Calculated properties

Formula & Symmetry & Case & Functional & Result & lab value \\
\hline
Ni6FePt & Fm-3m & 1 + 1 superlattice & PBE & crystal density 10.69 g/cm3; average nearest-neighbor distance ⟨d$_{NN}$⟩ 2.549 angstrom; a 7.209 angstrom; mean bond length at the Fe site for 12-fold coordination 2.549 angstrom; mean bond length at the Pt site for 12-fold coordination 2.549 angstrom & - \\
Ho3ScNb4C8 & R-3m & - & r²SCAN & crystal density 8.19 g/cm3; energy relative to competing phases 16 meV per atom; density of states at the Fermi level 0.14 per eV per atom & - \\
TiSiO$_4$ & Cmmm, no. 65 & - & PBEsol & crystal density 4.274 g/cm3; average nearest-neighbor distance ⟨d$_{NN}$⟩ 1.822 angstrom; a 6.225 angstrom; lattice constant b 6.283 angstrom; unit cell dimension c 2.780 angstrom; mean bond length between the Ti site and its 6 nearest neighbours 1.936 angstrom & - \\
cubic perovskite MnTlCl$_3$ & Pm$\bar{3}$m, no. 221 & - & r²SCAN+rVV10 & crystal density 4.96 g/cm3; energy relative to competing phases 7 meV per atom; cohesive energy (E$_{coh}$) 3.47 eV/atom & MnTlCl3 (phase not stated): density = 4.74 g/cm³ (297 K, immersion in n-dodecane) \\
PdMgSi & Pnma, no. 62 & - & r²SCAN & crystal density 5.47 g/cm3; energy relative to competing phases 16 meV per atom; cohesive energy (E$_{coh}$) 4.04 eV/atom; density of states at the Fermi level 0.34 per eV per atom & - \\
AlIrSi & F$\bar{4}$3m, no. 216 & - & r²SCAN & crystal density 8.64 g/cm3; cohesive energy (E$_{coh}$) 5.80 eV/atom; density of states at the Fermi level 0.52 per eV per atom & - \\
PdNaCsH$_2$ & Cmcm, no. 63 & - & r²SCAN & crystal density 4.19 g/cm3; energy relative to competing phases 37 meV per atom; cohesive energy (E$_{coh}$) 2.38 eV/atom & - \\
GaMoGe$_2$ & P4$_2$/mnm, no. 136 & - & r²SCAN & crystal density 6.85 g/cm3; cohesive energy (E$_{coh}$) 4.07 eV/atom; density of states at the Fermi level 0.089 per eV per atom & - \\
Ta$_2$Si & P4/nmm, no. 129 & - & r²SCAN & crystal density 13.13 g/cm3; cohesive energy (E$_{coh}$) 7.28 eV/atom; density of states at the Fermi level 0.47 per eV per atom & Ta2Si (I4/mcm): density = 13.54 g/cm³ (X-ray) \\
KClO$_4$ & F$\bar{4}$3m, no. 216 & - & PBE & crystal density 1.09 g/cm3; energy relative to competing phases 87 meV per atom; cohesive energy (E$_{coh}$) 3.05 eV/atom & KClO4 (orthorhombic, Pnma): density = 2.52 g/cm³ \\
InScBi$_2$O$_6$ & R3, no. 146 & - & r²SCAN & crystal density 7.91 g/cm3; energy relative to competing phases 31 meV per atom; cohesive energy (E$_{coh}$) 4.84 eV/atom & - \\
Na$_2$K$_3$F$_5$ & I4/mmm, no. 139 & - & r²SCAN & crystal density 2.60 g/cm3; energy relative to competing phases 71 meV per atom; cohesive energy (E$_{coh}$) 3.78 eV/atom & - \\
TlAg3TiSe4 & P-43m & - & r²SCAN+rVV10 & crystal density 5.85 g/cm3; energy relative to competing phases 42 meV per atom; cohesive energy (E$_{coh}$) 3.60 eV/atom & - \\
YCs$_3$Br$_6$ & P4$_2$/m, no. 84 & - & r²SCAN+rVV10 & crystal density 4.25 g/cm3; energy relative to competing phases -24 meV per atom; cohesive energy (E$_{coh}$) 3.72 eV/atom & - \\
Sr2Ca3Mn3O12 & I4mm & - & r²SCAN & crystal density 4.37 g/cm3; energy relative to competing phases 144 meV per atom; cohesive energy (E$_{coh}$) 5.17 eV/atom & - \\
LaBiNiO6 & P312 & - & r²SCAN+U & crystal density 6.82 g/cm3 & - \\
MnLiP & P4$_2$22, no. 93 & - & r²SCAN & crystal density 3.20 g/cm3; energy relative to competing phases 30 meV per atom; cohesive energy (E$_{coh}$) 3.47 eV/atom & MnLiP (MnLiP type, P4/nmm): density = 3.05 g/cm³ (measured density) \\
Nb2SiAs & P63/mmc & - & r²SCAN & crystal density 6.85 g/cm3; density of states at the Fermi level 0.38 per eV per atom & - \\
IrRhNb & Pnma, no. 62 & - & r²SCAN & crystal density 14.18 g/cm3; energy relative to competing phases 33 meV per atom; cohesive energy (E$_{coh}$) 6.91 eV/atom; density of states at the Fermi level 0.62 per eV per atom & - \\
Zr2Br3Cl & Pm & - & r²SCAN+rVV10 & crystal density 5.15 g/cm3; cohesive energy (E$_{coh}$) 4.58 eV/atom & - \\
LaCaN$_2$H & R3m, no. 160 & - & r²SCAN+rVV10 & crystal density 4.89 g/cm3; energy relative to competing phases 37 meV per atom; cohesive energy (E$_{coh}$) 4.86 eV/atom & - \\
TaSeS & P3m1, no. 156 & - & vdW-DF3-opt2 & crystal density 7.99 g/cm3; energy relative to competing phases 24 meV per atom; density of states at the Fermi level 0.53 per eV per atom & - \\
AuRuSc$_2$ & Fm$\bar{3}$m, no. 225 & - & r²SCAN & crystal density 9.11 g/cm3; cohesive energy (E$_{coh}$) 5.15 eV/atom; density of states at the Fermi level 0.54 per eV per atom & - \\
Zr$_4$AsP$_3$ & P$\bar{3}$m1, no. 164 & - & r²SCAN & crystal density 5.76 g/cm3; energy relative to competing phases 58 meV per atom; cohesive energy (E$_{coh}$) 5.94 eV/atom; density of states at the Fermi level 0.35 per eV per atom & - \\
IrAgO$_2$ & R$\bar{3}$m, no. 166 & - & r²SCAN & crystal density 10.37 g/cm3; energy relative to competing phases 220 meV per atom; cohesive energy (E$_{coh}$) 4.41 eV/atom & - \\
Ni$_4$CeLiAs$_4$ & Pmma, no. 51 & - & r²SCAN & crystal density 7.10 g/cm3; energy relative to competing phases 58 meV per atom; cohesive energy (E$_{coh}$) 4.19 eV/atom; density of states at the Fermi level 0.56 per eV per atom & - \\
Ca4Ni3C8 & R-3m & no spin & r²SCAN+rVV10 & crystal density 2.59 g/cm3; cohesive energy (E$_{coh}$) 5.56 eV/atom; density of states at the Fermi level 0.70 per eV per atom & - \\
BiSr$_2$H & P4/nmm, no. 129 & - & r²SCAN & crystal density 5.66 g/cm3; energy relative to competing phases -23 meV per atom; cohesive energy (E$_{coh}$) 3.04 eV/atom & - \\
BiAuLi & F$\bar{4}$3m, no. 216 & - & r²SCAN & crystal density 9.82 g/cm3; energy relative to competing phases -33 meV per atom; density of states at the Fermi level 0.37 per eV per atom & - \\
LaIrIn & P-62m & - & r²SCAN & crystal density 10.61 g/cm3; cohesive energy (E$_{coh}$) 5.26 eV/atom; density of states at the Fermi level 0.85 per eV per atom & - \\
Ti$_9$O & P$\bar{1}$, no. 2 & - & PBE & crystal density 4.64 g/cm3; cohesive energy (E$_{coh}$) 5.62 eV/atom; density of states at the Fermi level 1.02 per eV per atom & - \\
Ga$_3$Zr$_5$Li & P6$_3$/mcm, no. 193 & - & r²SCAN & crystal density 6.41 g/cm3; energy relative to competing phases 32 meV per atom; cohesive energy (E$_{coh}$) 4.77 eV/atom; density of states at the Fermi level 0.73 per eV per atom & - \\